r2SCAN+rVV10 run on α-ZrNCl finished: quadrupole coupling size (N) = 0.273 MHz, highest NQR line (N) = 0.225 MHz, field gradient Vzz (Cl) = -3.94 ×10²¹ V/m², field gradient's asymmetry (Cl) = 0.79, quadrupole coupling size (Cl) = 7.78 MHz, highest NQR line (Cl) = 4.28 MHz